Simulation summary

| compound | space group | case | functional | remark | result |
|---|---|---|---|---|---|
| monoclinic HfO$_2$ | - | (Va$_\text{O}$–S$_\text{O}$) defect complex | PBE0 | S_O–v_O(+8) is lower with its parts further apart; S_O–v_O(+8) has rearranged away from the named sites; S_O–v_O(+8) may not be converged; S_O–v_O(+6) is lower with its parts further apart; S_O–v_O(+6) has rearranged away from the named sites; S_O–v_O(+6) may not be converged; the host may rearrange around S_O–v_O(+6); the host may rearrange around S_O–v_O(+8); a level of S_O–v_O may be missing | transition level above valence band (+8/+6) 0.99 eV |
| Ag2ZnSiSe4 | I-4 | Si vacancy | r²SCAN with HSE06 band edges | further charges may be stable | transition level above valence band (-1/-2) 1.34 eV; transition level below conduction band (-1/-2) 0.63 eV; transition level above valence band (-2/-3) 1.68 eV; transition level below conduction band (-2/-3) 0.29 eV |
| α-Bi$_2$O$_3$ | - | Bi$_\text{i}$ defect | HSE | - | transition level above valence band (+3/+2) 1.97 eV; transition level below conduction band (+3/+2) 1.40 eV; transition level above valence band (+2/+1) 2.01 eV; transition level below conduction band (+2/+1) 1.36 eV; transition level above valence band (+1/-1) 2.31 eV; transition level below conduction band (+1/-1) 1.06 eV |
| W2O3(PO4)2 | Pnma | interstitial H | HSE | further charges may be stable | transition level above valence band (+1/0) 3.26 eV; transition level below conduction band (+1/0) 0.70 eV |
| monoclinic CdAg$_2$GeTe$_2$Se$_2$ | C2 | Sb$_\text{Ge}$ defect | r²SCAN+rVV10 with HSE06 band edges | - | transition level above valence band (+1/0) 0.49 eV; transition level below conduction band (+1/0) 0.30 eV |
| Ta4Co5As5 | I-4 | O on As's site, site 2c at 0 0.5 0.25 | r²SCAN with HSE06 band edges | - | transition level above valence band (+1/0) 0.79 eV; transition level below conduction band (+1/0) 1.10 eV; transition level above valence band (0/-1) 0.93 eV; transition level below conduction band (0/-1) 0.96 eV; transition level above valence band (-1/-2) 1.73 eV; transition level below conduction band (-1/-2) 0.15 eV |
| BaLa2In2O7 | P42/mnm | interstitial H | r²SCAN with HSE06 band edges | - | transition level above valence band (+1/-1) 2.75 eV; transition level below conduction band (+1/-1) 1.34 eV |
| monoclinic Mo$_4$ThRb$_4$O$_{16}$ | C2/c | F$_\text{O}$ defect, crystallographic site 8f, atomic coordinates (0.18, 0.29, 0.08) | r²SCAN with HSE06 band edges | - | transition level above valence band (+1/0) 4.14 eV; transition level below conduction band (+1/0) 1.00 eV |
| Pb6B10O21 | P-1 | interstitial O | DD-RSH-CAM | - | transition level above valence band (+2/0) 1.04 eV; transition level below conduction band (+2/0) 4.48 eV; transition level above valence band (0/-1) 2.36 eV; transition level below conduction band (0/-1) 3.16 eV; transition level above valence band (-1/-2) 2.75 eV; transition level below conduction band (-1/-2) 2.76 eV |
| tetragonal Li$_8$N$_2$Se | I4$_1$md | Va$_\text{Se}$ defect | DD-RSH-CAM | further charges may be stable | transition level above valence band (+2/+1) 1.43 eV; transition level below conduction band (+2/+1) 2.30 eV; transition level above valence band (+1/0) 2.05 eV; transition level below conduction band (+1/0) 1.68 eV |
| β-SiC | - | La$_\text{Si}$ defect | r²SCAN with HSE06 band edges | - | transition level above valence band (0/-1) 1.53 eV; transition level below conduction band (0/-1) 0.70 eV |
| rhombohedral GaInZnO$_4$ | R3m | Si$_\text{In}$ defect | HSE | further charges may be stable | transition level above valence band (+1/0) 3.00 eV; transition level below conduction band (+1/0) 0.03 eV |
| monoclinic ZrO$_2$ | P2$_1$/c | (N$_\text{O}$–La$_\text{Zr}$) defect complex | PBE0 | - | transition level above valence band (+3/+1) 2.00 eV; transition level above valence band (+1/0) 2.43 eV; transition level above valence band (0/-2) 2.67 eV |
| tetragonal ZnHgMg$_2$S$_4$ | I$\bar{4}$2m | Sm$_\text{Hg}$ defect | HSE | 4f levels left out | transition level above valence band (+1/0) 2.75 eV; transition level below conduction band (+1/0) 0.04 eV |
| monoclinic Ga$_2$Cu$_2$TeS$_3$ | C2 | H$_\text{i}$ defect | r²SCAN with HSE06 band edges | further charges may be stable | transition level above valence band (+1/-1) 0.98 eV; transition level below conduction band (+1/-1) 0.79 eV |
| tetragonal AuLaO | P4/nmm | F$_\text{O}$ defect | r²SCAN with HSE06 band edges | further charges may be stable; The perfect crystal gains by a distortion that a defect or a carrier set off in another calculation, so it is probably unstable at 0 K, and these numbers are for the undistorted form; Its formation energy is below zero at every Fermi level, so either the crystal takes up this defect in bulk, or a competing phase that would limit it isn't listed | transition level above valence band (+1/0) 0.37 eV; transition level below conduction band (+1/0) 0.01 eV |